* Ti4SbN2S (P-6m2): r²SCAN (remark: metallic, and in good metals electrons carry most of the heat) electronic thermal conductivity from the Wiedemann–Franz law at 300 K 22 W/(m K), Pugh's ductility index (B/G) 1.93, P-wave velocity V_P 7.08 km s⁻¹, S-wave velocity V_S 3.92 km s⁻¹, mean acoustic wave velocity 4.37 km s⁻¹, Debye temperature (Θ_D) 548 K, minimum lattice thermal conductivity 1.5 W/(m K)
* cubic Laves phase LuIr2: r²SCAN (remark: metallic, and in good metals electrons carry most of the heat) electronic thermal conductivity from the Wiedemann–Franz law at 300 K 9.7 W/(m K), Pugh's ductility index (B/G) 2.23, P-wave velocity V_P 4.50 km s⁻¹, S-wave velocity V_S 2.38 km s⁻¹, mean acoustic wave velocity 2.66 km s⁻¹, Debye temperature (Θ_D) 306 K, minimum lattice thermal conductivity 0.77 W/(m K)
* ScAl2B6 (P6/mmm): r²SCAN (remark: metallic, and in good metals electrons carry most of the heat) electronic thermal conductivity from the Wiedemann–Franz law at 300 K 63 W/(m K), Pugh's ductility index (B/G) 1.31, P-wave velocity V_P 10.8 km s⁻¹, S-wave velocity V_S 6.65 km s⁻¹, mean acoustic wave velocity 7.34 km s⁻¹, Debye temperature (Θ_D) 1053 K, minimum lattice thermal conductivity 3.1 W/(m K)
* TaNb2Ga (P4/mmm): r²SCAN (remark: metallic, and in good metals electrons carry most of the heat) electronic thermal conductivity from the Wiedemann–Franz law at 300 K 34 W/(m K), Pugh's ductility index (B/G) 2.21, P-wave velocity V_P 5.27 km s⁻¹, S-wave velocity V_S 2.80 km s⁻¹, mean acoustic wave velocity 3.13 km s⁻¹, Debye temperature (Θ_D) 361 K, minimum lattice thermal conductivity 0.91 W/(m K)
* Cu5Sn (C2): r²SCAN (remark: metallic, and in good metals electrons carry most of the heat) electronic thermal conductivity at 300 K from the Wiedemann–Franz law (PBEsol) 100 W/(m K), Pugh's ductility index (B/G) 4.00, P-wave velocity V_P 4.47 km s⁻¹, S-wave velocity V_S 1.94 km s⁻¹, mean acoustic wave velocity 2.19 km s⁻¹, Debye temperature (Θ_D) 276 K, minimum lattice thermal conductivity 0.83 W/(m K)